Ga$_{25}$In$_2$Hf$_9$ (C2/m, No. 12), close dopant pair; r2SCAN; closest separation of the In atom pair: 2.875 Å